First-principles data

We ran r²SCAN+rVV10 on SnHF3 (space group P21/c) and found that its formation energy from the elements is -2.13 eV/atom.
When RuNb3(PO4)6 (space group R3) is calculated with r2SCAN, the volume is 14.0 Å3/atom.